Simulation summary

We ran r²SCAN+rVV10 on TcCdI$_{2}$Cl$_{4}$ (P$\bar{1}$) and found that its volume of the unit cell is 217.9 Å³, its number of atoms in the cell is 8 and its volume per atom is 27.24 Å³.
We ran DFT-PBEsol on Ni4SiGe3 (Pm) and found that its volume of the unit cell is 102.5 Å³ and its number of formula units Z is 1.